{"compound": "Cu2Ge2Te3", "space_group": "R-3m", "method": "DFT-r2SCAN", "cell volume V (hexagonal axes, 21 atoms) [Å³]": 490.8, "volume per atom [Å³]": 23.37}
{"compound": "2H-AuAlO₂", "space_group": "P6₃/mmc, No. 194", "method": "DFT-r2SCAN", "cell volume V (8 atoms) [Å³]": 89.04}
{"compound": "Ag3ZnO2", "space_group": "P21/m", "method": "DFT-r2SCAN", "cell volume V (Z = 2) [Å³]": 176.4}
{"compound": "ScGe₂SbTe₅", "space_group": "P3m1, No. 156", "method": "DFT (LDA)", "cell volume V [Å³]": 244.9, "number of formula units Z": 1, "volume per atom [Å³]": 27.21}
{"compound": "Mn₂Fe₂PdZn", "space_group": "P4/nmm, No. 129", "method": "DFT-r2SCAN", "cell volume V (12 atoms) [Å³]": 162.6}
{"compound": "ScGaO₃", "space_group": "Pnma, No. 62", "method": "r2SCAN+rVV10", "cell volume V [Å³]": 199.9, "number of atoms in the cell": 20, "volume per atom [Å³]": 9.996}
{"compound": "FrLi5(BO3)2", "space_group": "C2/c", "method": "DFT-r2SCAN", "cell volume V [Å³]": 662.5, "number of atoms in the cell": 56}
{"compound": "TaWNb₂P₄", "space_group": "Fmm2, No. 42", "method": "DFT-r2SCAN", "cell volume V [Å³]": 496.5, "number of formula units Z": 4, "volume per atom [Å³]": 15.52}